tetragonal Mn2CaP2 in I4/mmm, (001) slab, top layer half a layer of Ca, then P, from the bulk band edges by r2SCAN → surface electron affinity 1.7 eV
Sr6Y2Al4O15 in C2, (100) surface, ending in O over O and Al, from the bulk band edges by r2SCAN → surface electron affinity 1.6 eV
DyP5 in P21/m, (010) surface, ending in half a plane of DyP over P, from the bulk band edges by r2SCAN (remark: 4f levels left out) → surface electron affinity 4.5 eV
NaBaAgSnSe4 in I-4, (100) surface, 14.8 Å film by r2SCAN → surface electron affinity 4.1 eV